DFT results

With DFT (r2SCAN), we obtain for SrInIrO6 (space group P-31c, #163) a G of 34.9 GPa, a tensile modulus of 92.5 GPa, a lateral contraction ratio ν of 0.32, a ρ_calc of 6.17 g cm⁻³, a bulk modulus of elasticity of 75.3 GPa and an A^U of 1.3.
With r2SCAN+rVV10, we obtain for a-AlLaOx (Al:La = 66:34) (remark: a learned potential made the glass; this method failed its lab check; its conductivities tend to be low) an AF thermal conductivity at 600 K of 1.08 W m⁻¹ K⁻¹.
Calculations on La2Pt6ZnB (space group R-3m, #166) with DFT (r2SCAN) yield a La 5d partial density of states at the Fermi level per eV per La atom of 0.34, a La 4f partial density of states at the Fermi level per eV per La atom of 0.035, a Pt 5d partial density of states at the Fermi level per eV per Pt atom of 0.13, a Zn 3d partial density of states at the Fermi level per eV per Zn atom of 0.007 and a B 2p partial density of states at the Fermi level per eV per B atom of 0.23.
Calculations on a neutral vanadium vacancy (Vac_V) in Zr2V3Al (space group R-3m, #166) (24-atom simulation cell) with DFT (r2SCAN) yield an average displacement of first-nearest-neighbor atoms away from the defect site of 0.072 Å and a maximum host-atom displacement Δr_max of 0.161 Å.
Calculations on Hf3CBi (space group Cmcm, #63) with DFT (r2SCAN) yield a mean net atomic charge of Hf from Bader analysis of 1.29 e, a mean net atomic charge of C from Bader analysis of -2.34 e and a mean net atomic charge of Bi from Bader analysis of -1.54 e.
Calculations on KCoF3 (space group P4/mmm, #123) ([001] axis strained uniaxially by +0.75%) with DFT (r2SCAN) yield a lattice parameter a of 4.013 Å, a length of lattice vector c of 4.092 Å, a ρ_calc of 3.906 g cm⁻³, a mean nearest-neighbour distance of 2.181 Å, a distance from potassium to the closest atom in its first coordination shell of 2.838 Å and a d_max from K to its first coordination shell of 2.866 Å. Experimentally, unstrained KCoF3 (cubic perovskite, Pm-3m) has a density of 3.821 g/cm³ (298 K, X-ray density).
Calculations on Ba2YBiO6 (space group R-3, #148) with DFT (r2SCAN) yield an electron–LO-phonon coupling constant αe of 2.29, a polaron binding energy for electrons of 123 meV, an electron polaron effective mass of 0.85 m0, a valence-band Fröhlich constant of 5.86 and a mean LO phonon frequency ωLO of 52 meV.
Calculations on YLuHgO2 (space group I4mm, #107) (lattice fixed to that of YLuAgO2) with DFT (r2SCAN) yield a lowest q = 0 optical phonon frequency ν_opt (minus sign if imaginary) of 67.86 cm⁻¹.